Simulation summary

zinc-blende gallium mononitride (space group F-43m), interstitial Ni atom | r²SCAN, against HSE06's band edges | defect's donor level, below the conduction-band bottom: 1.04 eV | defect's deepest level, from the nearer band edge: 1.04 eV